Computed values

crystal & space group & theory & off-diagonal share of the phonon thermal conductivity at 300 K in an r2SCAN+U BTE calculation [%] & mean relative phonon linewidth at 300 K (BTE, r2SCAN+U) [%] \\
\hline
NiTi$_2$O$_5$ & C2/c & Boltzmann equation in r2SCAN+U & 7.92 & 2.33 \\